At the HSE06+D3 level, VSb2Se7 in P-1 shows a formation energy per atom of -0.33 eV atom⁻¹.